Calculated properties

r²SCAN+rVV10 run on La2CTe (R-3m) finished: unit cell volume (hexagonal axes, Z = 3) = 322.8 Å³
DFT (PBEsol) run on SrZn2Ag (P4/mmm) finished: unit cell volume (4 atoms) = 82.94 Å³, volume per atom = 20.73 Å³
r²SCAN+rVV10 run on PO2 (P21/c) finished: unit cell volume (Z = 4) = 147.0 Å³
optPBE-vdW run on Cu₄SiGeTe₆ (#8) finished: unit cell volume = 666.2 Å³, number of formula units Z = 2